Computed values

With PBEsol+DMFT, we obtain for Hf3 P4 Ti1 (P3m1) an electronic specific heat coefficient of 5.416 mJ/(mol K²).